Computed values

rhombohedral ZrAuCu₃Ni (R3m) by r²SCAN -> enthalpy of mixing ΔH_mix from the F4̄3m end members ZrAuCu₄ and ZrAuNi₄ -0.387 meV atom⁻¹